Simulation summary

ZrTe<sub>2</sub> (R-3m), -1% (0001) biaxial strain by r2SCAN+D3(BJ) => wavenumber of the lowest-lying optical phonon at the Brillouin zone centre (negative if imaginary) 101.7 cm⁻¹
L12 AuPd<sub>3</sub> (Pm-3m) by HSE06 hybrid DFT => wavenumber of the lowest-lying optical phonon at the Brillouin zone centre (negative if imaginary) 121.8 cm⁻¹